DFT results

compound; symmetry; functional; ΔEf [eV per atom]
FeMoO12S3; Pc; r2SCAN; -1.52